## trigonal Ti-Co-Os-Cu compound Ti3CoOsCu [P3m1, trigonal]
DFT-r2SCAN results
magnetic moment: 0.1 μB/atom

## Na4BaBi2 [R-3m]
DFT-r2SCAN results
magnetic moment: 0.0 μB/atom